Computed values

## ErBr3 [C2/m]
r2SCAN+rVV10 shifted to the HSE06 gap results
refractive index at 589 nm (perpendicular to the ab plane): 1.89
refractive index at 589 nm (along a): 1.92
refractive index at 589 nm (along b): 1.92

## ScPSe2S2 [P-1]
r2SCAN+rVV10 shifted to the HSE06 gap results
refractive index at 589 nm (at 33° from b): 2.64
refractive index at 589 nm (at 32° from c): 2.77
refractive index at 589 nm (at 9° from a): 2.99

## CsGaThS4 [P21/m]
r2SCAN+rVV10 shifted to the HSE06 gap results
refractive index at 589 nm (nearly perpendicular to the ab plane): 2.31
refractive index at 589 nm (along b): 2.40
refractive index at 589 nm (at 7° from a): 2.44

## FeV3O8 [Cm]
r2SCAN+U shifted to the HSE06 gap results
refractive index at 589 nm (along c): 2.75
refractive index at 589 nm (at 4° from b): 3.07
refractive index at 589 nm (nearly perpendicular to the bc plane): 3.29